1. orthorhombic sodium indium sulfide NaInS (space group Cmcm): PET-MAD-S 1.6 (machine-learned potential) unit cell volume 301.2 Å³, number of formula units Z 4
2. Y8Se3 (space group R-3m): r2SCAN+rVV10 unit-cell volume (hexagonal axes, Z = 3) 955.5 Å³, volume per atom 28.96 Å³
3. orthorhombic lanthanum yttrium phosphide LaY3P4 (space group Cmmm): r2SCAN+rVV10 cell volume (16 atoms) 383.5 Å³
4. Ba8PdAu2P (space group P2/m): r²SCAN volume of the conventional unit cell (12 atoms) 571.0 Å³, volume per atom 47.58 Å³
5. rhombohedral Ta-W compound Ta2W3 (space group R-3m): r²SCAN volume of the unit cell (hexagonal axes, 15 atoms) 249.2 Å³
6. Ca3Ti2O7 (space group I4/mmm): MACE-MPA-0 (machine-learned potential) unit-cell volume (Z = 2) 295.5 Å³, volume per atom 12.31 Å³
7. t-HfO2: revPBE unit cell volume (6 atoms) 69.33 Å³, volume per atom 11.55 Å³
8. monoclinic NH4CrI3 (space group Cc): r2SCAN+rVV10 unit cell volume (36 atoms) 747.7 Å³, volume per atom 20.77 Å³
9. Ti2TaPd3Ge3 (space group Amm2): GGA-PBEsol conventional cell volume 276.0 Å³, number of formula units Z 2
10. rhombohedral lithium palladium rhodium fluoride LiPdRhF6 (space group R3): GGA-PBE conventional cell volume (hexagonal axes, Z = 3) 353.4 Å³
11. tetragonal Au-Cu compound AuCu2 (space group I41/amd): MACE-MPA-0 (machine-learned potential) cell volume (Z = 8) 339.4 Å³, volume per atom 14.14 Å³
12. La2InAl (space group Fm-3m): r²SCAN unit cell volume 471.4 Å³, number of formula units Z 4
13. TlMnZrF7 (space group Cmcm): r2SCAN+U unit cell volume (40 atoms) 607.6 Å³, volume per atom 15.19 Å³
14. rhombohedral WS2: HSE06+D3(BJ) cell volume V (hexagonal axes, 9 atoms) 149.9 Å³, volume per atom 16.65 Å³
15. monoclinic In2Si2S5O (space group Cm): GGA-PBEsol unit cell volume 401.9 Å³, number of atoms in the cell 20
16. monoclinic LiTeF5 (space group C2): LDA unit cell volume (14 atoms) 186.5 Å³, volume per atom 13.32 Å³
17. Au5AgSb (space group P4/mmm): GGA-PBEsol unit cell volume (Z = 1) 133.6 Å³
18. rhombohedral Mn-Pt-Al compound MnPt2Al4 (space group R-3m): SevenNet-0 (machine-learned potential) unit cell volume (hexagonal axes, 21 atoms) 321.9 Å³
19. hexagonal iron gallium silicide Fe3GaSi2 (space group P6/mmm): GGA-PBEsol volume of the unit cell (6 atoms) 78.29 Å³, volume per atom 13.05 Å³
20. monoclinic MnZrGeN3 (space group Pm): r²SCAN volume of the unit cell (Z = 12) 859.7 Å³, volume per atom 11.94 Å³
21. trigonal Ca5Sb2Te3Cl10 (space group P-3m1): r2SCAN+rVV10 conventional cell volume 578.4 Å³, number of atoms in the cell 20
22. YInTe3 (space group Cmc21): rev-vdW-DF2 cell volume V 717.8 Å³, number of formula units Z 4
23. tetragonal strontium lanthanum gallium oxide SrLa2Ga2O7 (space group I4mm): PBE0 unit cell volume (Z = 2) 301.9 Å³
24. Zr6GaTe (space group I4/mmm): r²SCAN unit cell volume (16 atoms) 346.4 Å³
25. rhombohedral Al2NAs (space group R-3m): SOGGA unit cell volume (hexagonal axes) 362.0 Å³, number of formula units Z 6
26. orthorhombic InAl2As2Sb (space group Imm2): PET-OMat-S+D3(BJ) (machine-learned potential) conventional cell volume (12 atoms) 318.3 Å³, volume per atom 26.53 Å³
27. hexagonal Cs2NaAs3O9 (space group P63/m): r²SCAN volume of the unit cell 549.3 Å³, number of atoms in the cell 30, volume per atom 18.31 Å³
28. monoclinic tin lead arsenide Sn5PbAs6 (space group Cm): r2SCAN+D3(BJ) unit-cell volume 673.2 Å³, number of atoms in the cell 24, volume per atom 28.05 Å³
29. hexagonal Hf-Zr compound HfZr3 (space group P63/mmc): GGA-PBEsol unit-cell volume 178.0 Å³, number of atoms in the cell 8, volume per atom 22.24 Å³
30. MgZnO2 (space group P3m1): LDA volume of the conventional unit cell (8 atoms) 91.56 Å³
31. cubic Pt-Au compound PtAu (space group Pm-3m): r²SCAN cell volume V 32.88 Å³, number of formula units Z 1
32. rhombohedral gallium sulfide Ga2S3 (space group R-3): GGA-PBE cell volume (hexagonal axes) 582.1 Å³, number of atoms in the cell 30, volume per atom 19.40 Å³